First-principles data

[HSE] RbAgC2 [P4/mmm, No. 123]: volume = 28 A^3/atom